[r2SCAN meta-GGA] intermetallic Ru2VGa (P4/mmm, tetragonal): resistivity–mean free path product along the worst axis = 32.6 ×10⁻¹⁶ Ω m²
[r2SCAN meta-GGA] intermetallic ScW2Mo3 (P4/mmm, tetragonal): resistivity–mean free path product along the worst axis = 17.9 ×10⁻¹⁶ Ω m²
[r2SCAN meta-GGA] intermetallic CaGa5 (Immm, orthorhombic): resistivity–mean free path product along the worst axis = 19.5 ×10⁻¹⁶ Ω m²
[r2SCAN meta-GGA] intermetallic CaPd2Ga2 (P4/nmm, tetragonal): resistivity–mean free path product along the worst axis = 21.0 ×10⁻¹⁶ Ω m²
[r²SCAN+rVV10] yttrium scandium bismuth antimonide Y2Sc2BiSb (I4mm, tetragonal): resistivity–mean free path product along the worst axis = 40.5 ×10⁻¹⁶ Ω m², spin polarization of the current = 22 %
[r2SCAN meta-GGA] niobium vanadium arsenide NbVAs (Pnma, orthorhombic): resistivity–mean free path product along the worst axis = 15.8 ×10⁻¹⁶ Ω m²
[r2SCAN meta-GGA] intermetallic Sr2Au2Al (C2/m, monoclinic): resistivity–mean free path product along the worst axis = 37.9 ×10⁻¹⁶ Ω m²
[r²SCAN+rVV10] yttrium scandium antimonide YScSb (I4/mmm, tetragonal): resistivity–mean free path product along the worst axis = 35.3 ×10⁻¹⁶ Ω m², spin polarization of the current = 22 %
[r2SCAN meta-GGA] Mg3Zn3Ga (C2/m): resistivity–mean free path product along the worst axis = 19.8 ×10⁻¹⁶ Ω m²
[r2SCAN meta-GGA] Zr2Ni6Zn (C2/m): resistivity–mean free path product along the worst axis = 22.5 ×10⁻¹⁶ Ω m²
[r2SCAN meta-GGA] intermetallic V5Cr4Al (P4/mmm, tetragonal): resistivity–mean free path product along the worst axis = 105 ×10⁻¹⁶ Ω m²
[r2SCAN meta-GGA] intermetallic Rh3Ir2Cu (P4/mmm, tetragonal): resistivity–mean free path product along the worst axis = 7.08 ×10⁻¹⁶ Ω m²
[r2SCAN meta-GGA] LaSiAs3 (Pbca, orthorhombic): resistivity–mean free path product along the worst axis = 299 ×10⁻¹⁶ Ω m²
[r2SCAN meta-GGA] Nb12MoSn3 (Pmmm): resistivity–mean free path product along the worst axis = 19.9 ×10⁻¹⁶ Ω m²
[r2SCAN meta-GGA] scandium hafnium nitride Sc2Hf2N3 (C2/m, monoclinic): resistivity–mean free path product along the worst axis = 22.3 ×10⁻¹⁶ Ω m²
[r²SCAN+U+rVV10] sodium manganese bromide NaMn3Br8 (C2/m, monoclinic): resistivity–mean free path product along the worst axis = 439 ×10⁻¹⁶ Ω m², spin polarization of the current = 100 %
[r2SCAN meta-GGA] MgCo6SbAs3 (P-6m2, hexagonal): resistivity–mean free path product along the worst axis = 105 ×10⁻¹⁶ Ω m²
[r2SCAN meta-GGA] Zr4NbN4 (I4/m): resistivity–mean free path product along the worst axis = 32.2 ×10⁻¹⁶ Ω m²
[r2SCAN meta-GGA] ordered CaRuGe0.5Si0.5 (P4mm, tetragonal): resistivity–mean free path product along the worst axis = 89.8 ×10⁻¹⁶ Ω m²
[r2SCAN meta-GGA] Ca4SiBi (C2/c): resistivity–mean free path product along the worst axis = 538 ×10⁻¹⁶ Ω m², spin polarization of the current = -10 %
[r²SCAN+rVV10] Ba6PdPt2 (P-31m): resistivity–mean free path product along the worst axis = 42.0 ×10⁻¹⁶ Ω m²
[r2SCAN meta-GGA] Ti2Sn (Cmcm): resistivity–mean free path product along the worst axis = 36.6 ×10⁻¹⁶ Ω m², spin polarization of the current = -36 %
[r2SCAN meta-GGA] intermetallic Lu6Ni2Sn (Immm, orthorhombic): resistivity–mean free path product along the worst axis = 49.0 ×10⁻¹⁶ Ω m²
[r²SCAN+rVV10] rhodium telluride Rh3Te8 (R-3, rhombohedral): resistivity–mean free path product along the worst axis = 81.9 ×10⁻¹⁶ Ω m²